First-principles data

SrCd2Ga2 (I4/mmm) | LDA | conventional cell volume: 217.1 Å³ | number of formula units Z: 2 | volume per atom: 21.71 Å³
Ta3AlC2 (P63/mmc) | PET-OMat-S (machine-learned potential) | conventional cell volume: 161.2 Å³ | number of atoms in the cell: 12